{"formula": "non-crystalline gallium-arsenic-selenium (19 at.% Ga, 36 at.% As and 45 at.% Se)", "xc": "r²SCAN+rVV10", "remark": "a learned potential made the glass", "vibrational entropy at 300 K [k_B per atom]": 4.67, "zero-point energy [meV/atom]": 28.0}
{"formula": "non-crystalline silicon-tellurium-selenium (29 at.% Si, 31 at.% Te and 40 at.% Se)", "xc": "r²SCAN+rVV10", "remark": "a learned potential made the glass", "vibrational entropy at 300 K [k_B per atom]": 4.65, "zero-point energy [meV/atom]": 34.5}
{"formula": "amorphous Zn36In24Sn22Mg18 oxide", "xc": "r²SCAN+rVV10", "remark": "a learned potential made the glass", "vibrational entropy at 300 K [k_B per atom]": 2.56, "zero-point energy [meV/atom]": 63.1}
{"formula": "non-crystalline Si0.169C0.753N0.078:H (23 at.% H, 2.253 g/cm3)", "xc": "r²SCAN+rVV10", "remark": "a learned potential made the glass", "vibrational entropy at 300 K [k_B per atom]": 0.817, "zero-point energy [meV/atom]": 179}
{"formula": "amorphous In20As8Te72", "xc": "r²SCAN+rVV10", "remark": "a learned potential made the glass", "vibrational entropy at 300 K [k_B per atom]": 5.94, "zero-point energy [meV/atom]": 17.9}
{"formula": "non-crystalline Zr15.9Hf12Y7.4O59.4N5.2", "xc": "r²SCAN+rVV10", "remark": "a learned potential made the glass", "vibrational entropy at 300 K [k_B per atom]": 2.42, "zero-point energy [meV/atom]": 65.9}
{"formula": "amorphous iron-chromium-boron (78 at.% Fe, 9 at.% Cr and 13 at.% B)", "xc": "DFT (r2SCAN)", "remark": "a learned potential made the glass", "vibrational entropy at 300 K [k_B per atom]": 3.25, "zero-point energy [meV/atom]": 43.7}
{"formula": "amorphous Si79Ca21 oxynitride with 18% N", "xc": "r²SCAN+rVV10", "remark": "a learned potential made the glass", "vibrational entropy at 300 K [k_B per atom]": 1.77, "zero-point energy [meV/atom]": 98.2}
{"formula": "a-Zr4Co", "xc": "DFT (r2SCAN)", "remark": "a learned potential made the glass", "vibrational entropy at 300 K [k_B per atom]": 4.69, "zero-point energy [meV/atom]": 24.9}
{"formula": "non-crystalline germanium-tellurium-sulfur (19 at.% Ge, 43 at.% Te and 38 at.% S)", "xc": "r²SCAN+rVV10", "remark": "a learned potential made the glass; the alloy has partly unmixed", "vibrational entropy at 300 K [k_B per atom]": 4.80, "zero-point energy [meV/atom]": 30.9}
{"formula": "non-crystalline indium-arsenic-selenium (9 at.% In, 34 at.% As and 57 at.% Se)", "xc": "r²SCAN+rVV10", "remark": "a learned potential made the glass", "vibrational entropy at 300 K [k_B per atom]": 5.04, "zero-point energy [meV/atom]": 25.5}
{"formula": "non-crystalline SiB3.6C0.4 (2.234 g/cm3)", "xc": "r²SCAN+rVV10", "remark": "a learned potential made the glass", "vibrational entropy at 300 K [k_B per atom]": 1.25, "zero-point energy [meV/atom]": 104}
{"formula": "non-crystalline Al32.6Si10.9O28.3N28.3", "xc": "r²SCAN+rVV10", "remark": "a learned potential made the glass", "vibrational entropy at 300 K [k_B per atom]": 1.44, "zero-point energy [meV/atom]": 97.2}
{"formula": "non-crystalline Si25.1La10Al6.7O23.8N34.3", "xc": "r²SCAN+rVV10", "remark": "a learned potential made the glass", "vibrational entropy at 300 K [k_B per atom]": 1.78, "zero-point energy [meV/atom]": 93.7}
{"formula": "non-crystalline Hf24.7Nb7.4O67.9", "xc": "r²SCAN+rVV10", "remark": "a learned potential made the glass", "vibrational entropy at 300 K [k_B per atom]": 2.41, "zero-point energy [meV/atom]": 68.9}
{"formula": "non-crystalline Hf17.7Si8.3Y6.6La2.1O65.2", "xc": "r²SCAN+rVV10", "remark": "a learned potential made the glass", "vibrational entropy at 300 K [k_B per atom]": 2.32, "zero-point energy [meV/atom]": 74.2}